Computed values

Formula	Space group	Case	measured	Method	Electronic heat capacity coefficient γ [mJ/(mol K²)]
InPd₄Y₅	P4/mmm	(101) facet, 6.9 Å thin film	-	PBEsol+DMFT	16.44
Nb₆TeS	Pm3̄	-	-	PBEsol+DMFT	14.400
InPd₃	Pm3̄m	ε_[111] = +0.8%, uniaxial	-	PBEsol+DMFT	4.760
CoRh3Sn8	P422	-	-	PBEsol+DMFT	16.73
Ru₂LaAsP	I4mm	-	-	PBEsol+DMFT	5.955
Al₃NiRu₂	P4/mmm	-	-	PBEsol+DMFT	7.764
NiCo₃	P6₃/mmc	(0001) facet, 7.9 Å thin film	-	PBEsol+DMFT	115.92
NbZrSb	Pnma	(100) facet, 14.7 Å thin film	-	PBEsol+DMFT	4.968
SnNiSb	R3̄m	-	-	PBEsol+DMFT	3.978
ZnTaTi₂	P4/mmm	(110) facet, 6.8 Å thin film	-	PBEsol+DMFT	12.188
niobium disulfide (NbS₂)	Cm	-	NbS2 (phase not stated): Sommerfeld coefficient = 10.71 mJ/(mol K²)	PBEsol+DMFT	7.458
Sn₂Cu₂AgNi₃	Pm	-	-	PBEsol+DMFT	11.392